compound	space group	system	method	surface energy [J/m2]
SnMgK₂Te₄ (1 1 0)	No. 121	-	r2SCAN+rVV10	0.31
AlNi₄Hf₂Mg (101̄0)	No. 164	slab thickness = 10.7 Å	SevenNet-l3i5 (machine-learned potential)	2.04
MoMnC	P21/c	(011) surface	DFT (r2SCAN)	2.65
Cs₂SiF₆ (cesium hexafluorosilicate)	No. 225	(1 1 1)-oriented surface	DFT (r2SCAN)	0.12